PdNa2Se2 [No. 36], 300 K by DFT (r2SCAN) → cubic force at classical thermal amplitudes (% of harmonic) 24, percentage contribution of four-phonon processes to the scattering of heat-carrying phonons 16, percentage contribution of tunneling to thermal conductivity 10
Co4Ti3Zr2 [No. 14] by DFT (r2SCAN) → N(E_F) 0.80 per eV per atom
Al2Au2Pd3 [No. 12] by DFT (r2SCAN) → N(E_F) 0.30 per eV per atom
Sr2ZnWO6 [I4/m], (100) surface, ending in O over O, from the bulk band edges by hybrid DFT (HSE06) → E_vac − E_VBM 7.39 eV
Be2AsN3 [No. 36], Al-for-Be substitution (Al_Be) by the study of a defect in HSE06 (with r2SCAN's lattice and size correction) → dopant donor ionisation energy from the conduction-band edge calculated with HSE06 1.43 eV, E_A − E_VBM of the defect (HSE06) 3.71 eV, HSE06 depth of the defect's deepest level from the nearer band edge 1.43 eV
NaAlPO4F [No. 15] by DFT (r2SCAN) → stiffness matrix element C46 14.4 GPa
C32H32CuN2O10 [P-1] by r2SCAN+rVV10 → stiffness matrix element C11 23.5 GPa, stiffness matrix element C12 24.7 GPa, stiffness matrix element C13 10.8 GPa, stiffness matrix element C22 55.3 GPa, stiffness matrix element C23 9.6 GPa, stiffness matrix element C33 18.8 GPa
In3AuPd2Ti3Li2 [No. 44] by HSEsol → net magnetic moment μ 0.00 μ_B/atom